DFT results

At the r²SCAN level, copper in Fm-3m shows a unit cell volume of 45.79 Å³ and a number of atoms in the cell of 4.
According to r2SCAN+rVV10, Hf4C2SbP in P-6m2 has a unit cell volume of 128.7 Å³ and a number of formula units Z of 1.
According to MACE-MPA-0 (machine-learned potential), MnCoSb2As2 in Pm has a unit cell volume (Z = 1) of 111.4 Å³.
At the MACE-MPA-0 (machine-learned potential) level, Y5Sc3Sb8 in R-3m shows a cell volume (hexagonal axes, 48 atoms) of 1359 Å³.
At the LDA+U level, zinc fluoride in Fm-3m shows a cell volume (Z = 4) of 113.6 Å³.
According to LAK, Ti4Rh4Sb3As in P-43m has a unit cell volume of 228.8 Å³ and a number of formula units Z of 1.
According to PET-MAD-S 1.6 (machine-learned potential), Sr2Ga3Al5 in P-4m2 has a volume of the conventional unit cell of 215.3 Å³ and a number of formula units Z of 1.
According to PBE, Mn3Co3N8 in R-3m has a volume of the unit cell (hexagonal axes, 42 atoms) of 385.3 Å³.
According to PBEsol, rock-salt YSe in Fm-3m has a volume of the unit cell (Z = 4) of 184.3 Å³.
At the r²SCAN level, RbCr3O5 in P2_1/m shows a unit-cell volume (18 atoms) of 211.0 Å³.
According to r²SCAN, Y2FeIr3 in R-3m has a unit cell volume (hexagonal axes) of 315.0 Å³, a number of formula units Z of 3 and a volume per atom of 17.50 Å³.
At the PBE level, Sn2GeSi in C2 shows a unit cell volume of 231.7 Å³ and a number of atoms in the cell of 8.
At the SevenNet-0 (machine-learned potential) level, Cs2TcFCl5 in I4mm shows a cell volume V of 566.6 Å³, a number of atoms in the cell of 18 and a volume per atom of 31.48 Å³.
According to r2SCAN+U+rVV10, PtTiSF6 in I-42d has a unit cell volume of 2091 Å³, a number of atoms in the cell of 144 and a volume per atom of 14.52 Å³.
According to r²SCAN, MgCd3S2Te2 in Fmm2 has a unit cell volume (32 atoms) of 941.5 Å³.
According to HSE06, SrMgCu2Zn2 in P-3m1 has a unit cell volume of 121.5 Å³, a number of atoms in the cell of 6 and a volume per atom of 20.25 Å³.
According to PBEsol, V4CrMo5 in Amm2 has a unit cell volume of 277.7 Å³, a number of atoms in the cell of 20 and a volume per atom of 13.88 Å³.
At the PBEsol level, TiAg2Zn in I4/mmm shows a cell volume V (Z = 2) of 125.7 Å³.
At the PBE level, defect chalcopyrite zinc indium selenide shows a unit cell volume of 400.0 Å³, a number of atoms in the cell of 14 and a volume per atom of 28.57 Å³.
According to r2SCAN+rVV10, C18H12N2O4 in P-1 has a conventional cell volume (36 atoms) of 362.2 Å³.
At the r2SCAN+rVV10 level, Bi10MnTe7 in P3m1 shows a unit cell volume of 609.5 Å³, a number of atoms in the cell of 18 and a volume per atom of 33.86 Å³.
At the r²SCAN level, NiCu2 in I4/mmm shows a conventional cell volume (Z = 2) of 66.21 Å³ and a volume per atom of 11.03 Å³.
According to PET-OMAD-S (machine-learned potential), NbWCN in Pmm2 has a cell volume (8 atoms) of 84.00 Å³ and a volume per atom of 10.50 Å³.
According to r2SCAN+rVV10, Sr2HgPb in I4/mmm has a cell volume V (16 atoms) of 517.1 Å³.